When Cu<sub>5</sub>Te<sub>4</sub> [P4mm, tetragonal] is calculated with r2SCAN meta-GGA, the volume of the unit cell is 193.6 Å³ and the number of atoms in the cell is 9. We ran SevenNet-0 (machine-learned potential) on zirconium monoarsenide (ZrAs) [P6<sub>3</sub>mc, hexagonal] (remark: doubtful: it relaxed to a cell whose proportions differ from the given one's by over 8%) and found that its cell volume (4 atoms) is 103.8 Å³. We ran r2SCAN meta-GGA on KAg<sub>2</sub>As [Pmmn, orthorhombic] and found that its cell volume V is 204.8 Å³ and its number of formula units Z is 2. We ran DFT (PBEsol) on Fe<sub>2</sub>InPb [Imm2, orthorhombic] and found that its cell volume V is 431.6 Å³ and its number of formula units Z is 6. When BaSrZr<sub>2</sub>O<sub>6</sub> [Fm-3m, cubic] is calculated with DFT (PBEsol), the unit cell volume (40 atoms) is 575.4 Å³. When TaNbAgCl12 [P1] is calculated with rVV10, the volume of the conventional unit cell (15 atoms) is 378.9 Å³. When caesium borohydride (CsBH<sub>4</sub>) [F-43m, cubic] is calculated with PET-OMAD-S (machine-learned potential), the unit-cell volume is 374.1 Å³, the number of formula units Z is 4 and the volume per atom is 15.59 Å³. We ran vdW-DF3-opt1 on NbAlF<sub>3</sub> [Pm-3m, cubic] and found that its volume of the conventional unit cell (Z = 1) is 75.83 Å³. We ran DFT (PBE) on Zr3Co3Ga2Si [Amm2] and found that its volume of the conventional unit cell (Z = 2) is 276.1 Å³ and its volume per atom is 15.34 Å³. We ran DFT (PBEsol) on indium(III) nitride (InN) and found that its unit-cell volume is 63.40 Å³ and its number of formula units Z is 2. We ran AM05 on Co2B [I4/mcm] and found that its volume of the unit cell (12 atoms) is 100.1 Å³. When Pb<sub>6</sub>CdSe<sub>7</sub> [I4/mmm, tetragonal] is calculated with PBE0+SOC, the cell volume V (Z = 2) is 800.8 Å³.